First-principles data

IrSc2Si2 in P4/mbm, tetragonal by r2SCAN => 3d-projected local density of states at the Fermi level per eV per scandium atom 0.92, 5d-projected local density of states at the Fermi level per eV per iridium atom 0.38, 3p-projected local density of states at the Fermi level per eV per silicon atom 0.12
Cd4Na3F12 in Im-3, cubic by r2SCAN => 4d-projected local density of states at the Fermi level per eV per cadmium atom 0.47, 2p-projected local density of states at the Fermi level per eV per fluorine atom 0.47
Sc2Pt2CuZn in Ibam by r2SCAN => 3d-projected local density of states at the Fermi level per eV per scandium atom 0.69, 5d-projected local density of states at the Fermi level per eV per platinum atom 0.15, 3d-projected local density of states at the Fermi level per eV per copper atom 0.097, 3d-projected local density of states at the Fermi level per eV per zinc atom 0.009
AuPt2Mg3 in P4/mmm, tetragonal by r2SCAN => 5d-projected local density of states at the Fermi level per eV per platinum atom 0.14, 5d-projected local density of states at the Fermi level per eV per gold atom 0.054
RhRe4Ti5 in P4/mmm, tetragonal by r2SCAN => 3d-projected local density of states at the Fermi level per eV per titanium atom 0.37, 5d-projected local density of states at the Fermi level per eV per rhenium atom 0.54, 4d-projected local density of states at the Fermi level per eV per rhodium atom 0.26
DyTc2 in P63/mmc by r2SCAN => 5d-projected local density of states at the Fermi level per eV per dysprosium atom 0.48, 4d-projected local density of states at the Fermi level per eV per technetium atom 1.30
Ca5Cu2Sn in I4/mcm by r2SCAN => 3d-projected local density of states at the Fermi level per eV per calcium atom 0.30, 3d-projected local density of states at the Fermi level per eV per copper atom 0.034, 5s-projected local density of states at the Fermi level per eV per tin atom 0.019, 5p-projected local density of states at the Fermi level per eV per tin atom 0.49
Ti3VCo2 in P4/mmm by r2SCAN => 3d-projected local density of states at the Fermi level per eV per titanium atom 0.94, 3d-projected local density of states at the Fermi level per eV per vanadium atom 1.26, 3d-projected local density of states at the Fermi level per eV per cobalt atom 0.26
VTi3S8 in R-3m, rhombohedral by r2SCAN+rVV10 => 3d-projected local density of states at the Fermi level per eV per titanium atom 0.19, 3d-projected local density of states at the Fermi level per eV per vanadium atom 1.38, 3p-projected local density of states at the Fermi level per eV per sulfur atom 0.18
In5IrLa in P4/mmm, tetragonal by r2SCAN => 5d-projected local density of states at the Fermi level per eV per lanthanum atom 0.37, 4f-projected local density of states at the Fermi level per eV per lanthanum atom 0.14, 5d-projected local density of states at the Fermi level per eV per iridium atom 0.33, 5s-projected local density of states at the Fermi level per eV per indium atom 0.054, 5p-projected local density of states at the Fermi level per eV per indium atom 0.22
ZrSc2YO in P4/mmm, tetragonal by r2SCAN => 4d-projected local density of states at the Fermi level per eV per yttrium atom 0.73, 3d-projected local density of states at the Fermi level per eV per scandium atom 0.72, 4d-projected local density of states at the Fermi level per eV per zirconium atom 1.25, 2p-projected local density of states at the Fermi level per eV per oxygen atom 0.027
Ti2MnIr2AuAl2 in P-4m2 by r2SCAN => 3d-projected local density of states at the Fermi level per eV per titanium atom 0.36, 3d-projected local density of states at the Fermi level per eV per manganese atom 0.27, 5d-projected local density of states at the Fermi level per eV per iridium atom 0.31, 5d-projected local density of states at the Fermi level per eV per gold atom 0.18, 3p-projected local density of states at the Fermi level per eV per aluminum atom 0.16
ZnWTi2 in P4/mmm, tetragonal by r2SCAN => 3d-projected local density of states at the Fermi level per eV per titanium atom 0.96, 5d-projected local density of states at the Fermi level per eV per tungsten atom 0.57, 3d-projected local density of states at the Fermi level per eV per zinc atom 0.021
Ga3Co2Mg in Cmcm, orthorhombic by r2SCAN => 3d-projected local density of states at the Fermi level per eV per cobalt atom 0.99, 4s-projected local density of states at the Fermi level per eV per gallium atom 0.022, 4p-projected local density of states at the Fermi level per eV per gallium atom 0.24
Y6As3P2Se in C2/m by r2SCAN => 4d-projected local density of states at the Fermi level per eV per yttrium atom 0.26, 4s-projected local density of states at the Fermi level per eV per arsenic atom 0.001, 4p-projected local density of states at the Fermi level per eV per arsenic atom 0.054, 3p-projected local density of states at the Fermi level per eV per phosphorus atom 0.049, 4p-projected local density of states at the Fermi level per eV per selenium atom 0.039
Sc2NiIr in P4/mmm by r2SCAN => 3d-projected local density of states at the Fermi level per eV per scandium atom 0.34, 3d-projected local density of states at the Fermi level per eV per nickel atom 0.50, 5d-projected local density of states at the Fermi level per eV per iridium atom 0.19
Al4Pd2YSr in Amm2, orthorhombic by r2SCAN => 4d-projected local density of states at the Fermi level per eV per strontium atom 0.50, 4d-projected local density of states at the Fermi level per eV per yttrium atom 0.93, 4d-projected local density of states at the Fermi level per eV per palladium atom 0.14, 3p-projected local density of states at the Fermi level per eV per aluminum atom 0.43
WTa4GeB2 in I4/mcm, tetragonal by r2SCAN => 5d-projected local density of states at the Fermi level per eV per tantalum atom 0.32, 5d-projected local density of states at the Fermi level per eV per tungsten atom 0.23, 4s-projected local density of states at the Fermi level per eV per germanium atom 0.010, 4p-projected local density of states at the Fermi level per eV per germanium atom 0.022, 2p-projected local density of states at the Fermi level per eV per boron atom 0.057
Ni14NbHf in P4/mmm, tetragonal by r2SCAN => 5d-projected local density of states at the Fermi level per eV per hafnium atom 0.15, 4d-projected local density of states at the Fermi level per eV per niobium atom 0.36, 3d-projected local density of states at the Fermi level per eV per nickel atom 0.70
AuSc3N in R-3c, rhombohedral by r2SCAN => 3d-projected local density of states at the Fermi level per eV per scandium atom 0.99, 5d-projected local density of states at the Fermi level per eV per gold atom 0.075, 2p-projected local density of states at the Fermi level per eV per nitrogen atom 0.041
Ca5C4S in Cm, monoclinic by r2SCAN => 3d-projected local density of states at the Fermi level per eV per calcium atom 0.44, 2p-projected local density of states at the Fermi level per eV per carbon atom 0.20, 3p-projected local density of states at the Fermi level per eV per sulfur atom 0.034
Pt9Fe2W in P4/mmm, tetragonal by r2SCAN => 5d-projected local density of states at the Fermi level per eV per tungsten atom 1.57, 3d-projected local density of states at the Fermi level per eV per iron atom 0.82, 5d-projected local density of states at the Fermi level per eV per platinum atom 0.49
In5Mg3 in I4/mmm, tetragonal by r2SCAN => 5s-projected local density of states at the Fermi level per eV per indium atom 0.11, 5p-projected local density of states at the Fermi level per eV per indium atom 0.35
Zr4Cr4MnFe3 in Amm2 by r2SCAN => 4d-projected local density of states at the Fermi level per eV per zirconium atom 0.64, 3d-projected local density of states at the Fermi level per eV per chromium atom 0.60, 3d-projected local density of states at the Fermi level per eV per manganese atom 0.36, 3d-projected local density of states at the Fermi level per eV per iron atom 0.46
Sn2CuNiLa in P4/nmm, tetragonal by r2SCAN => 5d-projected local density of states at the Fermi level per eV per lanthanum atom 0.59, 4f-projected local density of states at the Fermi level per eV per lanthanum atom 0.091, 3d-projected local density of states at the Fermi level per eV per nickel atom 0.47, 3d-projected local density of states at the Fermi level per eV per copper atom 0.093, 5s-projected local density of states at the Fermi level per eV per tin atom 0.033, 5p-projected local density of states at the Fermi level per eV per tin atom 0.32
Mo6CsSe7 in R-3, rhombohedral by r2SCAN => 4d-projected local density of states at the Fermi level per eV per molybdenum atom 0.53, 4p-projected local density of states at the Fermi level per eV per selenium atom 0.28
CoPt2Se6 in C2/m by r2SCAN+rVV10 => 3d-projected local density of states at the Fermi level per eV per cobalt atom 0.53, 5d-projected local density of states at the Fermi level per eV per platinum atom 0.13, 4p-projected local density of states at the Fermi level per eV per selenium atom 0.36
AlZnCo2 in Fm-3m, cubic by r2SCAN => 3d-projected local density of states at the Fermi level per eV per cobalt atom 0.46, 3d-projected local density of states at the Fermi level per eV per zinc atom 0.020, 3p-projected local density of states at the Fermi level per eV per aluminum atom 0.15
Sn5Pt in I4/mcm, tetragonal by r2SCAN => 5d-projected local density of states at the Fermi level per eV per platinum atom 0.26, 5s-projected local density of states at the Fermi level per eV per tin atom 0.099, 5p-projected local density of states at the Fermi level per eV per tin atom 0.43
Ta4GeC2As in P-6m2, hexagonal by r2SCAN => 5d-projected local density of states at the Fermi level per eV per tantalum atom 0.34, 4s-projected local density of states at the Fermi level per eV per germanium atom 0.022, 4p-projected local density of states at the Fermi level per eV per germanium atom 0.12, 2p-projected local density of states at the Fermi level per eV per carbon atom 0.073, 4s-projected local density of states at the Fermi level per eV per arsenic atom 0.013, 4p-projected local density of states at the Fermi level per eV per arsenic atom 0.11
AlZn3Sc6 in P2_1/m, monoclinic by r2SCAN => 3d-projected local density of states at the Fermi level per eV per scandium atom 1.03, 3d-projected local density of states at the Fermi level per eV per zinc atom 0.020, 3p-projected local density of states at the Fermi level per eV per aluminum atom 0.15
Sc6AuBi2 in P-62m by r2SCAN => 3d-projected local density of states at the Fermi level per eV per scandium atom 0.80, 5d-projected local density of states at the Fermi level per eV per gold atom 0.075, 6s-projected local density of states at the Fermi level per eV per bismuth atom 0.007, 6p-projected local density of states at the Fermi level per eV per bismuth atom 0.049